Computed values

Compound & Space group & Method & Constant-volume heat capacity at 50 K [J/(mol K)] & Constant-volume heat capacity at 100 K [J/(mol K)] & Constant-volume heat capacity at 200 K [J/(mol K)] & Constant-volume heat capacity at 298 K [J/(mol K)] & Constant-volume heat capacity at 600 K [J/(mol K)] & Constant-volume heat capacity at 1000 K [J/(mol K)] \\
\hline
Zn3Ni2Si & Fd-3m & r²SCAN & 37.8 & 87.6 & 126.6 & 138.0 & 146.4 & 148.8 \\